| crystal | symmetry | system | functional | lowest optical phonon frequency at Γ (imaginary shown as negative) [1/cm] | Tr(κ_L)/3 at 300 K [W m-1 K-1] | phonon thermal conductivity κ_ph in the plane normal to c at 300 K [W m-1 K-1] | phonon thermal conductivity along the c-axis at 300 K [W m-1 K-1] | isotropic average of the lattice thermal conductivity tensor at 300 K in the absence of isotopic disorder [W m-1 K-1] |
|---|---|---|---|---|---|---|---|---|
| trigonal Al₂BAs₃ | P3m1 | +1% [0001] uniaxial strain | GGA-PBEsol | 63.16 | 30.26 | 32.42 | 25.94 | 30.43 |